r2SCAN meta-GGA predicts that hexagonal nickel arsenide in P-6m2 has an unscreened Drude plasma frequency ħω_p of 5.34 eV, an unscreened plasma energy (minimum over polarisation directions) of 5.12 eV, a lowest plasmon energy ħω_pl of 20.06 eV, a LSPR quality factor −ε′/ε″ (λ = 633 nm) of 0.62, a solar-weighted absorptance of an optically thick sample of 34 % and a daylight transmission at 10 nm thickness of 35 %.
r2SCAN+rVV10 gives the (10-10) trigonal LiAgSiF6 surface in P-31c a surface χ (semilocal DFT) of 2.44 eV and a depth of the valence band maximum below the vacuum level in semilocal DFT of 6.13 eV.
PET-MAD-S 1.6 (machine-learned potential) gives orthorhombic Sn2F3Cl in Cmcm (remark: without LO-TO splitting) a highest optical phonon frequency at Γ of 439 cm^-1.
r2SCAN+rVV10 gives BaAgRhCl6 in P312 an energy above the hull (EAH) of 92 meV per atom, a cohesive energy Ec of 3.61 eV per atom and a density ρ of 3.80 g/cc.
optB88-vdW predicts that rhombohedral RbLi2PBr6 in R-3 has a calculated Eg^dir of 2.871 eV.
r2SCAN+SOC predicts that CB electrons in rhombohedral PbSnTe2 in R3m (remark: The undoped crystal's own electrons and holes change the coefficient by 10 μV/K or more up to 10¹⁹ per cm³ at 300 K, up to 10²⁰ at 600 K and up to 10²⁰ at 900 K, and the second set's often at heavier doping and lower temperature too. Those values hang on the gap, and on giving electrons and holes the same relaxation time. r2SCAN usually makes a gap too narrow. HSE06 gives these bands a gap of 0.16 eV) has a maximum power factor divided by relaxation time at room temperature of 14 ×10¹⁰ W/(m K² s), a maximum power factor divided by relaxation time at 600 K of 38 ×10¹⁰ W/(m K² s) and a maximum power factor divided by relaxation time at 900 K of 63 ×10¹⁰ W/(m K² s).
DFT (PBEsol) predicts that tetragonal NiCu6Zn in P4/mmm has an electronic density of states near the Fermi level (within about 0.2 eV) of 0.358 states/eV per atom.
r2SCAN meta-GGA gives the (100) tetragonal ThCuAsO surface in P4/nmm (5.9 Å thick film) an electronic density of states near the Fermi level (within about 0.2 eV) of 0.253 states/eV per atom.
r2SCAN+rVV10 gives Cu (111) on GeSb2Te4 (0001) a closest atomic contact across the interface of 2.69 Å.
r2SCAN+rVV10 gives AsSCl in P21/c an As–Cl nearest-neighbor distance of 2.27 Å and an As–S nearest-neighbor distance of 2.27 Å.
r2SCAN+rVV10 gives rhombohedral zirconium diselenide in R-3m an rms displacement of Zr along c at 298 K of 0.144 Å, an rms displacement of Zr perpendicular to c at 298 K of 0.089 Å, an rms displacement of Se along c at 298 K of 0.112 Å and an rms displacement of Se perpendicular to c at 298 K of 0.097 Å.
r2SCAN meta-GGA gives Fe5Pt4Au in P4/mmm a number of electrons in occupied 3d states per Fe atom of 6.5, an occupied Fe 3d band center relative to the Fermi level of -3.24 eV, a number of electrons in occupied 5d states per Pt atom of 9.0, an occupied Pt 5d band center relative to the Fermi level of -3.82 eV, a number of electrons in occupied 5d states per Au atom of 9.7 and an occupied Au 5d band center relative to the Fermi level of -5.24 eV.